Simulation summary

At the PET-MAD-S 1.6 (machine-learned potential) level, Si3Ge3N8 (C2) shows a unit cell volume of 289.6 Å³, a number of formula units Z of 2 and a volume per atom of 10.34 Å³. At the DFT-r2SCAN level, tetragonal CsAuI3 shows a unit cell volume of 856.0 Å³ and a number of atoms in the cell of 20. At the PET-OMAD-S (machine-learned potential) level, HgZn3S4 (P-43m) shows a unit cell volume (8 atoms) of 164.7 Å³. At the PET-OMAD-S (machine-learned potential) level, Pb5S2SeTe2 (I4mm) shows a unit cell volume of 594.1 Å³ and a number of formula units Z of 2. According to HSEsol, K2GeCl6 (I4/m) has a unit cell volume (Z = 2) of 460.1 Å³ and a volume per atom of 25.56 Å³. At the DFT-PBE level, delta-HfN shows a unit cell volume of 94.73 Å³, a number of formula units Z of 4 and a volume per atom of 11.84 Å³. According to DFT-r2SCAN, U4RhGa12 (Im-3m) has a unit cell volume of 634.8 Å³ and a number of formula units Z of 2. At the DFT-r2SCAN level, Y2Be2[B2O6(OH)](OH)3 (P21) shows a unit cell volume (40 atoms) of 324.4 Å³ and a volume per atom of 8.110 Å³. According to PET-OMat-S (machine-learned potential), NaFeO2 (R-3m) has a unit cell volume (hexagonal axes) of 131.7 Å³ and a number of atoms in the cell of 12. According to HISS, Ag2CdPbS2Se2 (Fmm2) has a unit cell volume of 856.9 Å³, a number of formula units Z of 4 and a volume per atom of 26.78 Å³. At the EAM (force field) level, MoCo5Pt6 (Immm) shows a unit cell volume (Z = 2) of 319.4 Å³. At the DFT-r2SCAN level, Mn5AlB6 (Pmmm) shows a unit cell volume (Z = 2) of 211.7 Å³ and a volume per atom of 8.820 Å³. At the DFT-r2SCAN level, Ni4PdAlAs (P4/mmm) shows a unit cell volume (Z = 1) of 87.78 Å³. According to DFT-r2SCAN, RbNa2NbO4 (I-42m) has a unit cell volume of 267.4 Å³ and a number of atoms in the cell of 16. According to rVV10, WPtS4 (P2/m) has a unit cell volume of 118.3 Å³ and a number of atoms in the cell of 6. According to GFN1-xTB (tight binding), SnSi3Ge4 (Pm) has a unit cell volume of 193.2 Å³ and a number of formula units Z of 1.